First-principles data

| formula | symmetry | case | theory | longitudinal modulus, as AMSET was given it [GPa] |
|---|---|---|---|---|
| cubic Si3As4 | P-43m | temperature: 600, carriers: holes, doping: 19 | strained cells' stresses (r2SCAN+rVV10) | 131 |
| In2SiTe | I-42d | temperature: 300, bands: hse06, carriers: electrons, doping: 19 | strained cells' stresses (r2SCAN+rVV10) | 78 |